Computed values

TaIrZn (space group Imm2) was studied in DFT (r2SCAN), where its lowest optical phonon at the zone centre (negative if imaginary) equals 97.30 cm⁻¹. Within DFT (r2SCAN), In3Ga3As4Sb2 (space group P3m1) is found to have a lowest optical phonon at the zone centre (negative if imaginary) of 27.35 cm⁻¹. YScCu<sub>2</sub>O<sub>2</sub>S<sub>2</sub> (space group P4mm) was studied in DFT (r2SCAN), where its lowest optical phonon at the zone centre (negative if imaginary) equals 35.54 cm⁻¹, its mean electronic relative permittivity equals 7.067 and its long-wavelength refractive index (mean over directions) equals 2.658. Within PET-MAD-S 1.6 (machine-learned potential), LiPF<sub>6</sub> (space group Fm-3m) is found to have a lowest optical phonon at the zone centre (negative if imaginary) of -71.43 cm⁻¹. PbHgSTe (space group Pmm2) was studied in DFT (LDA), where its lowest optical phonon at the zone centre (negative if imaginary) equals -42.35 cm⁻¹. Within PET-OMAD-S (machine-learned potential), Mg<sub>2</sub>Zn<sub>3</sub>Al (space group R-3m) (+1.6% equibiaxial strain in (0001), other strain components zero) is found to have a lowest optical phonon at the zone centre (negative if imaginary) of 59.15 cm⁻¹. Y<sub>5</sub>B (space group R-3m) was studied in DFT (PBEsol), where its lowest optical phonon at the zone centre (negative if imaginary) equals 35.33 cm⁻¹. Within DFT (r2SCAN), K4SiGeP4 (space group I222) (+1% uniaxial strain along [001]) is found to have a lowest optical phonon at the zone centre (negative if imaginary) of 80.85 cm⁻¹, a mean electronic relative permittivity of 5.171 and a long-wavelength refractive index (mean over directions) of 2.274. LaPtP (space group P-6m2) was studied in PET-OMAD-S (machine-learned potential), where its lowest optical phonon at the zone centre (negative if imaginary) equals 93.12 cm⁻¹. In4AsSb3 (space group Pmm2) (+2% biaxial strain in the (001) plane) was studied in vdW-DF2, where its lowest optical phonon at the zone centre (negative if imaginary) equals 35.92 cm⁻¹. LuScAl<sub>4</sub>S<sub>8</sub> (space group C2/m) (lattice parameters set to LuScIn<sub>4</sub>S<sub>8</sub> values) was studied in DFT (r2SCAN), where its lowest optical phonon at the zone centre (negative if imaginary) equals -43.01 cm⁻¹. Within DFT (PBEsol), GaAl<sub>3</sub>SbAs<sub>3</sub> (space group R3m) (-3.6% uniaxial strain parallel to [1-100]) is found to have a lowest optical phonon at the zone centre (negative if imaginary) of 40.73 cm⁻¹.